At the r²SCAN level, Ga1 Nb1 Rh2 (Fm-3m) shows a density of 10.23 g/cm³, a cohesive energy of 5.60 eV/atom and a states at Fermi level of 0.89 per eV per atom.
At the PBE level, the (010) surface of PtCuSn2 (Pnnm) (14.3 Å film) shows a work function of 4.3 eV.
At the r²SCAN+rVV10 level, Mg2 N2 Sr1 (P-3m1) shows a magnetic moment of 0.0 μB/atom.
At the PBE+D3(BJ) level, a free-standing 2D crystal of Nb1 Pd1 S6 Ta1 (Cm) (1-layer) shows a cleavage energy of 0.5 J/m2.
According to r²SCAN, Al2 S4 Sn1 (I422) has a volume of 23 Å³/atom.
At the r²SCAN+U fit to orders level, MnO2 (P2/m) (transition: Curie) shows a mean-field Curie temperature by the fit to orders of 168 K and a Curie-Weiss temperature by the fit to orders of 70 K. As measured, MnO2 (phase not stated) has a Curie-Weiss temperature of -480 K.
At the LDA level, Pb2SnS2Se (I4/mmm) (+1.5% biaxial strain in the (001) plane, other dimensions held) shows a calculated band gap of 0.0 eV.
According to r²SCAN, LaAlNb2O8 (P-3m1) has a density of 4.44 g/cm³, an energy above competing phases of 164 meV/atom and a cohesive energy of 6.69 eV/atom.
At the r²SCAN level, zinc-blende CdSe (F-43m) shows a formation energy of -0.8 eV/atom. In the lab, CdSe (P63mc) shows a formation enthalpy of -144.8 kJ/mol.
At the PBEsol level, Mg2SiO4 (Fd-3m) shows a lattice constant a of 8.077 Å, a density of 3.547 g/cm³, a mean distance to the nearest neighbour of 1.785 Å, a shortest distance from Si to its first shell of neighbours of 1.673 Å and a longest distance from Si to its first shell of neighbours of 1.673 Å. As measured, it has a = 8.08 Å (spinel) and a density of 3.548 g/cm³ (γ-spinel).
At the PBE+D3(BJ) level, a free-standing 2D crystal of rhombohedral antimony selenide (1-layer) shows a cleavage energy of 0.4 J/m2.
At the r²SCAN+rVV10 level, bromine pentafluoride (BrF5) (Cmc2_1) shows a field gradient Vzz at Br of -26.63 10²¹ V/m², an asymmetry η of the gradient at Br of 0.10, a quadrupole resonance frequency of ⁷⁹Br of 99.57 MHz and a quadrupole coupling of ⁷⁹Br of 198.8 MHz.
According to PBEsol, BN (F-43m) (+2% biaxial strain in the (001) plane) has a density of 3.407 g/cm³, a mean distance to the nearest neighbour of 1.578 Å, a shortest distance from B to its first shell of neighbours of 1.578 Å, a longest distance from B to its first shell of neighbours of 1.578 Å and a strain normal to the (001) plane of -0.930 %. Experiment gives unstrained BN (zincblende, F-43m) a density of 3.45 g/cm³ (experimental, not X-ray).
At the r²SCAN, of the electrons alone, at long wavelengths level, lithium tetrafluoroborate (LiBF4) (I4_1/amd) shows a refractive index of 1.373 and a birefringence of 0.010.
According to PBE, barium chromate (BaCrO4) (P2_1/m) (non-spin-polarized) has a density of 4.36 g/cm³ and a cohesive energy of 5.50 eV/atom. In experiments on BaCrO4 (Pnma), the density is 4.5 g/cm³ (288 K, printed as specific gravity).
According to r²SCAN+rVV10, C1 Cr2 Na2 P2 (I4/mmm) has a formation energy of -0.3 eV/atom.